{"formula": "La3Cd2", "sg": "I4/mmm", "xc": "HSEsol", "conventional cell volume [Å³]": 307.7, "number of formula units Z": 2}
{"formula": "otavite (cadmium carbonate)", "sg": "R-3c", "xc": "DFT (PBE)", "conventional cell volume (hexagonal axes) [Å³]": 359.1, "number of formula units Z": 6}
{"formula": "In4N3P", "sg": "P-43m", "xc": "AM05", "conventional cell volume [Å³]": 144.9, "number of atoms in the cell": 8}
{"formula": "InGaN2", "sg": "P3m1", "xc": "SevenNet-l3i5 (machine-learned potential)", "conventional cell volume [Å³]": 222.0, "number of formula units Z": 4}
{"formula": "CaBi", "sg": "P63/mmc", "xc": "r2SCAN meta-GGA", "conventional cell volume (Z = 4) [Å³]": 274.2}
{"formula": "CoNiSi4", "sg": "P4/nmm", "xc": "MACE-MPA-0 (machine-learned potential)", "conventional cell volume [Å³]": 158.2, "number of formula units Z": 2}
{"formula": "CsIF6 (cesium hexafluoroiodate(V))", "sg": "R-3m", "xc": "DFT (PBEsol)", "conventional cell volume (hexagonal axes, 24 atoms) [Å³]": 494.3, "volume per atom [Å³]": 20.60}
{"formula": "Pd2InPb3", "sg": "Fmm2", "xc": "HSE06 hybrid DFT", "conventional cell volume (Z = 4) [Å³]": 544.4, "volume per atom [Å³]": 22.68}
{"formula": "BaIBr (barium bromoiodide)", "sg": "Pnma", "xc": "HSE06 hybrid DFT", "conventional cell volume [Å³]": 455.1, "number of formula units Z": 4}
{"formula": "Zr2Pd4ZnAl", "sg": "P-3m1", "xc": "DFT (PBEsol)", "conventional cell volume [Å³]": 133.4, "number of formula units Z": 1}
{"formula": "TlMgF3", "sg": "Pm-3m", "xc": "r2SCAN meta-GGA", "conventional cell volume (5 atoms) [Å³]": 67.95}
{"formula": "LiYV3O8", "sg": "P3m1", "xc": "PBE+U", "conventional cell volume (13 atoms) [Å³]": 149.6}
{"formula": "In6O", "sg": "R-3m", "xc": "MACE-MPA-0 (machine-learned potential)", "conventional cell volume (hexagonal axes, Z = 6) [Å³]": 1375, "volume per atom [Å³]": 32.74}
{"formula": "Ca2MnRh3", "sg": "R-3m", "xc": "DFT (PBEsol)", "conventional cell volume (hexagonal axes, Z = 3) [Å³]": 309.4, "volume per atom [Å³]": 17.19}
{"formula": "LuPdSn", "sg": "P-62m", "xc": "r2SCAN meta-GGA", "conventional cell volume [Å³]": 187.4, "number of formula units Z": 3}
{"formula": "TbPt2Zn", "sg": "P63/mmc", "xc": "DFT (PBE)", "conventional cell volume [Å³]": 152.4, "number of atoms in the cell": 8}